Calculated properties

RbThS2F (P2_1/m) / r2SCAN+rVV10 / cell volume per atom: 28 Å³ per atom
Ba2NiAl (R3m) / HISS / DOS within ~0.2 eV of EF: 0.936 states/eV per atom / Fermi velocity averaged over the Fermi surface: 3.268 10⁵ m/s
VIrGa (P-62m) / GGA-PBEsol (remark: without LO-TO splitting) / top zone-centre optical mode: 299 cm-1
Tb3Co4Ge13 (Pm-3n) / r²SCAN / formation energy per atom: -0.3 eV/atom
SrVHO2 (P4/mmm) / r²SCAN (remark: without LO-TO splitting) / top zone-centre optical mode: 1426 cm-1
CoPd5As (P4/mmm) / r²SCAN / ρ × λ (worst axis): 16.4 ×10⁻¹⁶ Ω m² / current spin polarization: 38 %
Na3Ca2BiO6 (Fddd) / r2SCAN shifted to the HSE06 gap / n∞: 1.88 / high-frequency relative permittivity: 3.52 / optical constant n at 589 nm: 1.94 / zero-frequency electronic birefringence Δn(0): 0.032 / birefringence Δn at 589 nm: 0.039 / Abbe's number: 17
AgCuCdSiSe4 (Pc), neutral vacancy on the copper sublattice / r²SCAN / change in net spin moment caused by a single vacancy: 0.00 Bohr magnetons
Mg3ZnO4 (P4/mmm), N on O's site, site 1d at 0.5 0.5 0.5 / r2SCAN with HSE06 band edges / number of unpaired electrons per defect of charge +1: 2 / number of unpaired electrons per defect of charge 0: 1 / number of unpaired electrons per defect of charge -1: 0.00
K3Pb2PaS6 (C2/m) / r2SCAN+rVV10 / rms displacement of Pa along the a axis at 298 K: 0.083 Å / Pa rms displacement from equilibrium along b, ⟨u_b²⟩^(1/2), at 298 K: 0.082 Å / rms displacement of Pa along c at 298 K: 0.092 Å / rms displacement of S along the a axis at 298 K: 0.110 Å / S rms displacement from equilibrium along b, ⟨u_b²⟩^(1/2), at 298 K: 0.110 Å / rms displacement of S along c at 298 K: 0.108 Å
ordered Y3Sc0.5Ga0.5N4 (P2/m) / SevenNet-l3i5 (machine-learned potential) (remark: without LO-TO splitting) / top zone-centre optical mode: 579 cm-1
Ca3Pd2Ag (P4/mmm) / r²SCAN / free-carrier plasma energy without interband screening: 5.08 eV / minimum principal-axis bare plasma energy ħω_p,min: 4.86 eV / lowest volume plasmon energy Ep: 10.09 eV / quasi-static Q_LSPR (−ε1/ε2) at 633 nm: 1.8 / αs (opaque sample): 29 % / T_vis of a 10 nm film: 50 %